Cl2 Co2 O3 Te1 [P2_1/m]; r2SCAN+rVV10; unit cell volume (16 atoms) 260.2 Å³; volume per atom 16.26 Å³
Si5 Sn3 [P3m1]; GFN1-xTB (tight binding); unit-cell volume (8 atoms) 205.8 Å³
HfTiGe2 [R-3m]; optB88-vdW; cell volume (hexagonal axes) 226.4 Å³; number of formula units Z 3
Al2 S1 Se1 [R3m]; r2SCAN+rVV10; volume of the conventional unit cell (hexagonal axes, 12 atoms) 279.8 Å³; volume per atom 23.31 Å³
Al1 As1 Ga3 P1 Sb2 [Pm]; HSE03; volume of the unit cell 202.2 Å³; number of formula units Z 1; volume per atom 25.28 Å³
Ag1 Ni1 Pd2 Sn2 [P3m1]; PBEsol; unit cell volume 97.06 Å³; number of atoms in the cell 6
C1 Ru1 Ti2 [P6_3/mmc]; PBEsol; conventional cell volume (Z = 2) 98.42 Å³; volume per atom 12.30 Å³
Bi2 Ca1 Hf1 O6 [R3]; MACE-MPA-0 (machine-learned potential); unit cell volume (hexagonal axes) 461.0 Å³; number of formula units Z 3